| Compound | Symmetry | Theory | Remark | Result |
|---|---|---|---|---|
| monoclinic RaCrTeO6 | C2, monoclinic | r2SCAN | - | calculated direct gap E_g^dir 0.92 eV; calculated E_g (with SOC) 0.91 eV |
| monoclinic Cs3Pr2YSe6 | C2/m, monoclinic | HSE06 | 4f levels left out | calculated direct gap E_g^dir 2.96 eV |
| CsGaUS4 | P21/m | HSE06 | - | calculated direct gap E_g^dir 2.33 eV |
| monoclinic US2Cl2 | C2/m, monoclinic | HSE06 | - | calculated direct gap E_g^dir 2.67 eV |